Simulation summary

Task: estimate the r2SCAN meta-GGA result for Sc2CS in R-3m.
Answer: interband ε2 (0.5 eV) 0.09, interband ε2 (0.75 eV) 2.7, interband ε2 (1 eV) 6.0, interband ε2 (1.25 eV) 7.2, interband ε2 (1.5 eV) 7.3 and interband ε2 (2 eV) 9.9

Task: estimate the r2SCAN meta-GGA result for Nb2Ru2In in Cmcm.
Answer: interband ε2 (3 eV) 25 and interband ε2 (5 eV) 12

Task: estimate the r2SCAN+rVV10 result for Au2P2Se6 in C2/m.
Answer: interband ε2 (3 eV) 5.3 and interband ε2 (5 eV) 7.4

Q: What does r2SCAN meta-GGA give for the magnesium silver antimonide MgAg2Sb in I4/mmm?
A: The interband ε2 (3 eV) is 16 and the interband ε2 (5 eV) is 4.9.

Task: estimate the r2SCAN meta-GGA result for LaScMg2Ag4 in R-3m.
Answer: interband ε2 (0.5 eV) 65, interband ε2 (0.75 eV) 28, interband ε2 (1 eV) 18, interband ε2 (1.25 eV) 19, interband ε2 (1.5 eV) 14 and interband ε2 (2 eV) 13

Task: estimate the r2SCAN+rVV10 result for CaGaBi2 intermetallic in P4/mmm.
Answer: interband ε2 (3 eV) 7.5 and interband ε2 (5 eV) 5.7

Q: What does r2SCAN meta-GGA give for Sr2Cu2Zn3 intermetallic in C2/m?
A: The interband ε2 (0.5 eV) is 69, the interband ε2 (0.75 eV) is 48, the interband ε2 (1 eV) is 37, the interband ε2 (1.25 eV) is 22, the interband ε2 (1.5 eV) is 14 and the interband ε2 (2 eV) is 9.3.

Q: What does r2SCAN meta-GGA give for La3AgIn12 intermetallic in P4/mmm?
A: The interband ε2 (0.5 eV) is 95, the interband ε2 (0.75 eV) is 81, the interband ε2 (1 eV) is 56, the interband ε2 (1.25 eV) is 54, the interband ε2 (1.5 eV) is 41 and the interband ε2 (2 eV) is 22.

Q: What does r2SCAN meta-GGA give for BaIn6 intermetallic in Cmcm?
A: The interband ε2 (0.5 eV) is 49, the interband ε2 (0.75 eV) is 49, the interband ε2 (1 eV) is 57, the interband ε2 (1.25 eV) is 47, the interband ε2 (1.5 eV) is 37 and the interband ε2 (2 eV) is 30.

Task: estimate the r2SCAN meta-GGA result for Zr10Si3Sb3 in P-62m.
Answer: interband ε2 (3 eV) 12 and interband ε2 (5 eV) 11

Task: estimate the r2SCAN meta-GGA result for the barium palladium germanide BaPd5Ge2 in Immm.
Answer: interband ε2 (3 eV) 9.7 and interband ε2 (5 eV) 4.7

Q: What does r2SCAN meta-GGA give for SrPdZn2Al intermetallic in Imm2?
A: The interband ε2 (0.5 eV) is 72, the interband ε2 (0.75 eV) is 51, the interband ε2 (1 eV) is 46, the interband ε2 (1.25 eV) is 34, the interband ε2 (1.5 eV) is 28 and the interband ε2 (2 eV) is 13.

Task: estimate the r2SCAN meta-GGA result for the calcium platinum phosphide CaPtP in I41md.
Answer: interband ε2 (3 eV) 6.5 and interband ε2 (5 eV) 5.2

Q: What does r2SCAN meta-GGA give for Sc4MgIr2Ga intermetallic in R-3m?
A: The interband ε2 (3 eV) is 12 and the interband ε2 (5 eV) is 12.

Q: What does r2SCAN meta-GGA give for ScHf2Ti3N6 in C2/m?
A: The interband ε2 (0.5 eV) is 45, the interband ε2 (0.75 eV) is 43, the interband ε2 (1 eV) is 16, the interband ε2 (1.25 eV) is 8.0, the interband ε2 (1.5 eV) is 5.1 and the interband ε2 (2 eV) is 3.0.

Q: What does r2SCAN meta-GGA give for HfPdAu4 in C2/m?
A: The interband ε2 (0.5 eV) is 39, the interband ε2 (0.75 eV) is 35, the interband ε2 (1 eV) is 44, the interband ε2 (1.25 eV) is 36, the interband ε2 (1.5 eV) is 27 and the interband ε2 (2 eV) is 17.